hexagonal YNiIn (#189) by r2SCAN+rVV10 -> cell volume (9 atoms) 177.9 Å³, volume per atom 19.77 Å³
orthorhombic Cs3AsO2S2 (#44) by PBEsol -> unit cell volume 499.7 Å³, number of formula units Z 2
wurtzite MgSe (P63mc) by PBE+D3(BJ) -> cell volume (Z = 2) 103.2 Å³
1T-HfS2 (P-3m1) by r2SCAN+rVV10 -> unit cell volume 66.79 Å³, number of atoms in the cell 3
monoclinic BaSrCaB2O6 (#8) by SevenNet-0 (machine-learned potential) -> unit cell volume (Z = 2) 300.9 Å³, volume per atom 13.68 Å³
rhombohedral LaAlTiSnO6 (#146) by r2SCANh -> unit cell volume (hexagonal axes, Z = 3) 346.2 Å³, volume per atom 11.54 Å³
bcc Pt by PET-OMAD-S (machine-learned potential) -> unit cell volume 30.40 Å³, number of atoms in the cell 2
orthorhombic Li3Sc3Ag3AlGa2 (#44) by MACE-MPA-0 (machine-learned potential) -> volume of the unit cell (24 atoms) 406.5 Å³
hexagonal NaGeN (#186) by HSE06 -> unit cell volume 84.61 Å³, number of formula units Z 2, volume per atom 14.10 Å³
orthorhombic Mn2CoAuP2 (#31) by PET-OMat-S (machine-learned potential) -> cell volume 160.4 Å³, number of formula units Z 2
Lu(OH)3 (P63/m) by r²SCAN -> unit cell volume 114.8 Å³, number of formula units Z 2
orthorhombic AgScMoO5 (#29) by r²SCAN -> cell volume V 406.7 Å³, number of formula units Z 4